Task: estimate the r2SCAN+rVV10 result for C14H12BrNO [P-1].
Answer: nitrogen 2p occupation number per atom 3.7, occupied N 2p band centre relative to the VBM -5.58 eV, bromine 4p occupation number per atom 5.0 and occupied Br 4p band centre relative to the VBM -3.07 eV

Task: estimate the r2SCAN+rVV10 result for C11H17ClO3Pd [P-1, no. 2].
Answer: oxygen 2p occupation number per atom 4.5, occupied O 2p band centre relative to the VBM -3.70 eV, chlorine 3p occupation number per atom 5.5 and occupied Cl 3p band centre relative to the VBM -2.61 eV

Task: estimate the r2SCAN meta-GGA result for CaNi6Zn6 [Immm, no. 71].
Answer: nickel 3d occupation number per atom 9.0, nickel 3d band centre (filled states only, Fermi level at zero) -1.69 eV, zinc 3d occupation number per atom 10 and zinc 3d band centre (filled states only, Fermi level at zero) -7.37 eV

Q: What does r2SCAN meta-GGA give for Sr2Au4GaAl3 [P-4m2, no. 115]?
A: The aluminum 3p occupation number per atom is 2.5 and the aluminum 3p band centre (filled states only, Fermi level at zero) is -2.98 eV.

Q: What does r2SCAN+rVV10 give for C32H36FeN4 [P-1, no. 2]?
A: The nitrogen 2p occupation number per atom is 3.6, the occupied N 2p band centre relative to the VBM is -5.46 eV, the hydrogen 1s occupation number per atom is 0.7, the occupied H 1s band centre relative to the VBM is -6.33 eV, the iron 3d occupation number per atom is 6.4 and the occupied Fe 3d band centre relative to the VBM is -1.65 eV.

Q: What does r2SCAN meta-GGA give for Rb2SnO2 [P-1, no. 2]?
A: The oxygen 2p occupation number per atom is 5.2 and the occupied O 2p band centre relative to the VBM is -2.42 eV.

Task: estimate the r2SCAN meta-GGA result for Li2CeAs2 [P-3m1, no. 164].
Answer: cerium 5d occupation number per atom 2.3, cerium 4f occupation number per atom 1.0, occupied Ce 4f band centre relative to the VBM -0.45 eV, arsenic 4s occupation number per atom 1.6, occupied As 4s band centre relative to the VBM -9.32 eV and arsenic 4p occupation number per atom 4.0

Q: What does r2SCAN meta-GGA give for BaAg2Ga2 [I4/mmm]?
A: The gallium 4p occupation number per atom is 2.6 and the gallium 4p band centre (filled states only, Fermi level at zero) is -2.24 eV.

Task: estimate the r2SCAN+U result for Na2NiInF7 [Pnma].
Answer: nickel 3d occupation number per atom 8.1, occupied Ni 3d band centre relative to the VBM -1.43 eV, indium 5s occupation number per atom 0.4, occupied In 5s band centre relative to the VBM -5.31 eV, indium 5p occupation number per atom 0.5 and occupied In 5p band centre relative to the VBM -3.71 eV

Q: What does r2SCAN meta-GGA give for V4Pt2CN [P-3m1, no. 164]?
A: The nitrogen 2p occupation number per atom is 4.1 and the nitrogen 2p band centre (filled states only, Fermi level at zero) is -6.81 eV.

Q: What does r2SCAN meta-GGA give for CsSb2F7 [C2/c, no. 15]?
A: The cesium 5p occupation number per atom is 6.0, the occupied Cs 5p band centre relative to the VBM is -5.42 eV, the antimony 5s occupation number per atom is 1.6, the occupied Sb 5s band centre relative to the VBM is -4.97 eV, the antimony 5p occupation number per atom is 1.2 and the occupied Sb 5p band centre relative to the VBM is -3.38 eV.

Q: What does r2SCAN+rVV10 give for FeSn2(CN)6 [P-3, no. 147]?
A: The iron 3d occupation number per atom is 6.8, the occupied Fe 3d band centre relative to the VBM is -1.74 eV, the tin 5s occupation number per atom is 1.7, the occupied Sn 5s band centre relative to the VBM is -3.84 eV, the tin 5p occupation number per atom is 1.3 and the occupied Sn 5p band centre relative to the VBM is -3.73 eV.

Task: estimate the r2SCAN meta-GGA result for AgMgAsO4 [I-4, no. 82].
Answer: oxygen 2p occupation number per atom 5.1 and occupied O 2p band centre relative to the VBM -3.24 eV

Q: What does r2SCAN meta-GGA give for CaPtF6 [P-31c, no. 163]?
A: The platinum 5d occupation number per atom is 7.3, the occupied Pt 5d band centre relative to the VBM is -3.14 eV, the fluorine 2p occupation number per atom is 5.6 and the occupied F 2p band centre relative to the VBM is -3.41 eV.

Q: What does r2SCAN+rVV10 give for Cs4SnSiSe6 [Cm, no. 8]?
A: The selenium 4p occupation number per atom is 4.8 and the occupied Se 4p band centre relative to the VBM is -1.37 eV.

Q: What does r2SCAN meta-GGA give for LaZnSi2 [I4_1/amd, no. 141]?
A: The silicon 3p occupation number per atom is 3.0 and the silicon 3p band centre (filled states only, Fermi level at zero) is -3.74 eV.